Formula, Space group, Functional, Remark, Result
Mn3Co4, I4/mmm, PET-OMat-S (machine-learned potential), -, unit cell volume (14 atoms) 162.4 Å³; volume per atom 11.60 Å³
Cs4K2Rb2SeS3, Fmm2, PBEsol, -, unit cell volume 1946 Å³; number of formula units Z 4
Ba4Ag2Ga, R-3m, r2SCAN, -, "unit cell volume (hexagonal axes, 21 atoms) 817.3 Å³"
DyBi2O4Cl, P4/mmm, r2SCAN+rVV10, -, unit cell volume (Z = 1) 131.5 Å³
LiInSi2O6, C222, PBEsol, -, unit cell volume 288.9 Å³; number of formula units Z 2
HfNb2Se5Te, Cm, r2SCAN+rVV10, -, unit cell volume (Z = 2) 429.8 Å³
Ac4CuAg3O4SeS3, Cm, r2SCAN, -, unit cell volume (32 atoms) 644.6 Å³; volume per atom 20.14 Å³
Mg2Pb3S5, R-3m, r2SCAN+SOC, -, unit cell volume (hexagonal axes) 686.2 Å³; number of formula units Z 3
Ti5Ge, Cmmm, LDA, -, unit cell volume (Z = 2) 185.2 Å³
BaZn2P2, P-3m1, PBEsol, -, unit cell volume (Z = 1) 106.8 Å³
Y3O2NS, P63mc, HSE06, -, unit cell volume (Z = 2) 235.6 Å³
MnBi2Te4, R-3m, PBE+D3(BJ), -, "unit cell volume (hexagonal axes, 21 atoms) 640.5 Å³; volume per atom 30.50 Å³"
Ag2MgGeSeTe3, Cm, B3PW91, -, unit cell volume (Z = 2) 491.1 Å³
Mo3ReS5Se3, Pm, GFN1-xTB (tight binding), doubtful: it relaxed to a cell whose proportions differ from the given one's by over 8%, unit cell volume (12 atoms) 221.0 Å³; volume per atom 18.42 Å³
Sr8PdIn2, C2/m, r2SCAN, -, unit cell volume (22 atoms) 862.4 Å³; volume per atom 39.20 Å³
VOF, P21/c, r2SCAN+U, -, unit cell volume 121.8 Å³; number of atoms in the cell 12
Ti3ReS8, P-6m2, PBE+D3(BJ), -, unit cell volume (12 atoms) 215.1 Å³; volume per atom 17.93 Å³
Pd2AgH2, P3m1, r2SCAN, -, unit cell volume 55.15 Å³; number of atoms in the cell 5
YAg4Ga, Cmmm, rMS-RPBEl, -, unit cell volume 235.2 Å³; number of formula units Z 2
GaAl3As2PSb, Cm, HSE06, -, unit cell volume (16 atoms) 380.2 Å³
CsHg2TlAs2, P-3m1, r2SCAN+rVV10, -, unit cell volume 184.5 Å³; number of formula units Z 1; volume per atom 30.75 Å³
Gd2Sb, I4/mmm, r2SCAN+rVV10, -, unit cell volume 345.2 Å³; number of atoms in the cell 12
YMn8Fe4, Cm, r2SCAN, -, unit cell volume (Z = 2) 371.5 Å³
zincblende BN, -, PBEsol+D3, -, unit cell volume (8 atoms) 47.19 Å³; volume per atom 5.899 Å³